When LiTi2VF11 (C2/m) is calculated with r2SCAN (remark: another spin order may be lower), the net moment per formula unit is 3.0 μB.

When K3MoBr6 (Fm-3m) is calculated with SCAN (remark: another spin order may be lower), the M_tot is 3.0 μB per formula unit.

We ran PBE on ZrMnCu2 (P4mm) (remark: another spin order may be lower) and found that its M_tot is 3.26 μB per formula unit.

We ran r²SCAN+D4 on ZrCl3 (Cmcm) and found that its magnetic moment per formula unit is 1.0 μB.